Computed values

Calculations on KTaF6 (R-3) with r2SCAN0 yield a magnetic moment per atom of 0.00 μ_B/atom.